Zr6Pd7Al16 intermetallic (Fm-3m, cubic) by r2SCAN → Bader volume averaged over Zr sites 16.8 Å^3, Bader volume averaged over Pd sites 29.7 Å^3, Bader volume averaged over Al sites 10.3 Å^3
orthorhombic CuGeO3 (Pmma, orthorhombic) by r2SCAN+U+rVV10 → Bader volume averaged over Cu sites 10.1 Å^3, Bader volume averaged over Ge sites 7.5 Å^3, Bader volume averaged over O sites 13.5 Å^3